Bi2SF4 [C2/m] / r2SCAN+rVV10 / unit cell volume 451.4 Å³ / number of atoms in the cell 28 / volume per atom 16.12 Å³
TaPt6Ge [P4/mmm] / HSE06 hybrid DFT / unit cell volume (8 atoms) 122.9 Å³
WMoCo6 [P-6m2] / r2SCAN meta-GGA / unit cell volume 92.08 Å³ / number of atoms in the cell 8
CsCl-type TiRu / r2SCAN meta-GGA / unit cell volume 28.93 Å³ / number of atoms in the cell 2 / volume per atom 14.46 Å³
Rb2HgSe [Fm-3m] / mBEEF / unit cell volume 596.7 Å³ / number of formula units Z 4
double perovskite Ba2ScNbO6 [Fm-3m] / r2SCAN meta-GGA / unit cell volume 559.2 Å³ / number of formula units Z 4 / volume per atom 13.98 Å³
Cs3Rb3H3BrCl2 [Cm] / PET-MAD-S 1.6 (machine-learned potential) / unit cell volume 850.7 Å³ / number of formula units Z 2
Si5C3 [Pm] / rev-vdW-DF2 / unit cell volume 102.7 Å³ / number of formula units Z 1
In4AlP3As2 [R3m] / PET-OMat-S (machine-learned potential) / unit cell volume (hexagonal axes, 30 atoms) 793.8 Å³
Co2Al13Pb [Amm2] / DFT (PBE) / unit cell volume (32 atoms) 529.0 Å³
ScZrRuCu [P4mm] / r2SCAN meta-GGA / unit cell volume 68.43 Å³ / number of atoms in the cell 4
Cs3AuCl2 [I4/mmm] / PET-MAD-S 1.6+D3(BJ) (machine-learned potential) / unit cell volume (Z = 2) 511.9 Å³
Ge3Sc2Se3Te3 [R3m] / rev-vdW-DF2 / unit cell volume (hexagonal axes, 33 atoms) 866.5 Å³
SrRu8O20 [P-421m] / r2SCAN meta-GGA / unit cell volume 712.2 Å³ / number of atoms in the cell 58
HfZrPtS6 [P3m1] / r2SCAN+D3(BJ) / unit cell volume (Z = 1) 190.1 Å³
TiYSc2O6 [R32] / DFT (PBE) / unit cell volume (hexagonal axes, 30 atoms) 374.4 Å³